Simulation summary

formula; symmetry; case; method; frequency below which heat is carried in 100 nm grains (50%) [cm-1]; frequency below which heat is carried in 100 nm grains (90%) [cm-1]
Li2TeO4; P4122; at 300 K; r2SCAN; 59; 192